We ran r2SCAN+U on LaW₄O₁₂ in Im3̄m and found that its cell volume is 459.0 Å³ and its number of atoms in the cell is 34.
We ran DFT-r2SCAN on barium dimolybdate in P2₁/c and found that its cell volume is 573.2 Å³ and its number of formula units Z is 4.
When Na in Im-3m is calculated with EAM (force field), the cell volume (2 atoms) is 78.99 Å³ and the volume per atom is 39.49 Å³.
When LiBa₂NbO₆ in Fm3̄m is calculated with DFT-PBEsol, the cell volume (Z = 4) is 541.4 Å³.
We ran DFT-r2SCAN on Lu11Sn10 in I4/mmm and found that its cell volume (84 atoms) is 2151 Å³.
We ran MACE-MPA-0 (machine-learned potential) on La₆As₂SbBi₃ in C2/m and found that its cell volume is 820.1 Å³, its number of formula units Z is 2 and its volume per atom is 34.17 Å³.
When Ca2Pb2CuFeO6 in Pnc2 is calculated with r2SCAN+U, the cell volume is 349.9 Å³, the number of atoms in the cell is 24 and the volume per atom is 14.58 Å³.
When Si₂CGe in Pmc2₁ is calculated with CHGNet 0.3.0 (machine-learned potential) (remark: doubtful: it relaxed to a cell whose proportions differ from the given one's by over 8%), the cell volume is 119.0 Å³ and the number of atoms in the cell is 8.
We ran HISS on In₃AlAs₂P₂ in Pmm2 and found that its cell volume (8 atoms) is 200.8 Å³.
When Ge₇C₃ in Imm2 is calculated with DFT-PBEsol, the cell volume is 316.6 Å³ and the number of atoms in the cell is 20.
When SrGaS₃ in P1̄ is calculated with DFT-r2SCAN, the cell volume is 240.1 Å³ and the number of atoms in the cell is 10.
We ran DFT-r2SCAN on Sc₂Mg₃Ru in P4/mmm and found that its cell volume is 125.7 Å³, its number of formula units Z is 1 and its volume per atom is 20.95 Å³.
When Ti₆RhSn₂ in P6̄2m is calculated with DFT-r2SCAN, the cell volume (Z = 1) is 161.0 Å³.
We ran DFT-r2SCAN on gallium sesquiselenide in R3̄c and found that its cell volume (hexagonal axes) is 646.5 Å³, its number of atoms in the cell is 30 and its volume per atom is 21.55 Å³.
When strontium titanium oxide in R3m is calculated with DFT-PBEsol, the cell volume (hexagonal axes, Z = 3) is 177.6 Å³.
We ran MACE-MPA-0 (machine-learned potential) on La₈Sb₄AsS₃ in C2/m and found that its cell volume (Z = 2) is 984.2 Å³ and its volume per atom is 30.76 Å³.